r²SCAN with spin–orbit coupling run on Sn2Ba3 [No. 96], hole carriers (remark: The undoped crystal's own electrons and holes change the coefficient by 10 μV/K or more up to 10¹⁹ per cm³ at 600 K and up to 10²⁰ at 900 K, and the second set's often at heavier doping and lower temperature too. Those values, of which some even have their sign reversed, hang on the gap, and on giving electrons and holes the same relaxation time. r2SCAN usually makes a gap too narrow. HSE06 gives these bands a gap of 0.71 eV) finished: Seebeck coefficient (1e+19 cm⁻³ doping, 600 K) = 470 uV/K, Seebeck coefficient (1e+20 cm⁻³ doping, 600 K) = 326 uV/K, Seebeck coefficient (1e+21 cm⁻³ doping, 600 K) = 130 uV/K